Simulation summary

InGa3Al2N6 (Pmm2) | DFT (LDA) | unit cell volume (12 atoms) 139.1 Å³
Zn4Sn3SiP8 (C2) | DFT-r2SCAN | unit cell volume 691.9 Å³ | number of formula units Z 2 | volume per atom 21.62 Å³
K2TaBr6 (Fm-3m) | DFT-HSE06 | unit cell volume 1188 Å³ | number of atoms in the cell 36
Tc6RuPt (P-6m2) | DFT-r2SCAN | unit cell volume (Z = 1) 113.5 Å³ | volume per atom 14.19 Å³
HfZrTi2O8 (Pm) | MACE-MPA-0 (machine-learned potential) | unit cell volume (12 atoms) 134.4 Å³ | volume per atom 11.20 Å³
Sn2Hg6Se6TeS (Imm2) | PET-OMat-S (machine-learned potential) | unit cell volume 817.9 Å³ | number of formula units Z 2 | volume per atom 25.56 Å³
ScBi2FeO6 (R3) | PET-OMat-S (machine-learned potential) | unit cell volume (hexagonal axes, Z = 3) 403.9 Å³
DyMn6Ge6 (P6/mmm) | DFT-r2SCAN | unit cell volume 189.0 Å³ | number of atoms in the cell 13
Sn2GeSiO8 (C2) | MACE-MPA-0 (machine-learned potential) | unit cell volume 436.5 Å³ | number of formula units Z 2
ordered In0.25Al0.75P (Cm) | GFN1-xTB (tight binding) | unit cell volume (16 atoms) 363.5 Å³
BaPoF4 (I4/mcm) | DFT-r2SCAN | unit cell volume 477.4 Å³ | number of formula units Z 4 | volume per atom 19.89 Å³
RbLi2AcSb2 (P-3m1) | r²SCAN+rVV10 | unit cell volume (Z = 1) 189.8 Å³
BiCO2I3 (R32) | r²SCAN+rVV10 | unit cell volume (hexagonal axes, Z = 3) 670.5 Å³ | volume per atom 31.93 Å³
NbPS (Immm) | BEEF-vdW | unit cell volume 197.2 Å³ | number of formula units Z 4 | volume per atom 16.43 Å³
Sm8Pd7ZnSb16 (I-4m2) | DFT-r2SCAN | unit cell volume 1548 Å³ | number of formula units Z 2
La11Pd4Ge6 (C2/m) | DFT-r2SCAN | unit cell volume (Z = 2) 1166 Å³ | volume per atom 27.75 Å³
Cu2SnGeO6 (Pmm2) | rev-vdW-DF2 | unit cell volume 122.9 Å³ | number of atoms in the cell 10 | volume per atom 12.29 Å³
InGa4P5 (Cm) | DFT-PBEsol | unit cell volume 421.3 Å³ | number of formula units Z 2
La2CdSe4 (I-42d) | HSE06+D3 | unit cell volume 691.6 Å³ | number of formula units Z 4
RbInTe (Cmcm) | DFT-r2SCAN | unit cell volume (Z = 4) 476.7 Å³
ZrPtSi3 (P2/m) | DFT-HSE06 | unit cell volume (10 atoms) 165.0 Å³
Cs3PdF5 (P4/mmm) | r²SCAN+rVV10 | unit cell volume 220.6 Å³ | number of atoms in the cell 9 | volume per atom 24.51 Å³
In3AlGa2N6 (P31m) | PET-OMat-S (machine-learned potential) | unit cell volume (Z = 1) 164.2 Å³
HfTa2Nb2N5 (R3m) | PET-OMat-S (machine-learned potential) | unit cell volume (hexagonal axes, 30 atoms) 332.7 Å³
ClI (P21/c) | HSE06+D3 | unit cell volume 358.1 Å³ | number of formula units Z 4 | volume per atom 44.76 Å³
Ge3Hf3N8 (Pm) | DFT-PBEsol | unit cell volume 203.3 Å³ | number of formula units Z 1 | volume per atom 14.52 Å³
SrCa3Zn6Ga2 (R3m) | DFT-HSE06 | unit cell volume (hexagonal axes) 768.0 Å³ | number of formula units Z 3
La2AgInSe3S2 (Cmc21) | r²SCAN+rVV10 | unit cell volume 860.0 Å³ | number of formula units Z 4
GdNi5 (P6/mmm) | MACE-MPA-0 (machine-learned potential) | unit cell volume (Z = 1) 82.61 Å³
Cs2PoBrCl5 (I4mm) | DFT-r2SCAN | unit cell volume 621.7 Å³ | number of formula units Z 2
CoPtCu2 (I-4m2) | EAM (force field) | unit cell volume 94.85 Å³ | number of atoms in the cell 8 | volume per atom 11.86 Å³
CaZnGe (P4/nmm) | PET-MAD-S 1.6 (machine-learned potential) | unit cell volume (Z = 2) 125.4 Å³ | volume per atom 20.90 Å³